DFT results

Task: estimate the r²SCAN result for tetragonal Mg2BeHgTe4 in P-42m.
Answer: conventional cell volume (8 atoms) 248.4 Å³ and volume per atom 31.05 Å³

Task: estimate the r²SCAN+rVV10 result for orthorhombic C12H12N4NiO4 in Fddd.
Answer: conventional cell volume (Z = 8) 2619 Å³ and volume per atom 9.920 Å³

Q: What does optB88-vdW give for hexagonal Hf4ZnGaN2 in P-6m2?
A: The conventional cell volume is 124.4 Å³ and the number of formula units Z is 1.

Q: What does r²SCAN+U give for monoclinic Bi7Cu16SeO32 in C2?
A: The conventional cell volume (112 atoms) is 1292 Å³ and the volume per atom is 11.54 Å³.

Q: What does revTPSS give for tetragonal BaMg8Al4 in I4/mmm?
A: The conventional cell volume (Z = 2) is 578.5 Å³.

Task: estimate the AM05 result for tetragonal Cs2PdBr4 in I4/mmm.
Answer: conventional cell volume 617.4 Å³ and number of formula units Z 2

Task: estimate the PBE0 result for rutile RuO2.
Answer: conventional cell volume 62.64 Å³ and number of formula units Z 2

Q: What does OFR2 give for cubic Hg2CaGe in Fm-3m?
A: The conventional cell volume (16 atoms) is 359.4 Å³.

Q: What does r²SCAN give for MgCu2-type PuFe2?
A: The conventional cell volume (24 atoms) is 387.6 Å³.

Task: estimate the r²SCAN result for tetragonal HfZr2CN2 in I4mm.
Answer: conventional cell volume 146.9 Å³, number of formula units Z 2 and volume per atom 12.24 Å³

Q: What does r²SCAN+rVV10 give for monoclinic Ba3HfTi2O9 in Cm?
A: The conventional cell volume is 396.6 Å³ and the number of atoms in the cell is 30.

Q: What does SevenNet-0 (machine-learned potential) give for Sc3Ti3Ru2Al4 in I4/mmm?
A: The conventional cell volume is 410.4 Å³ and the number of formula units Z is 2.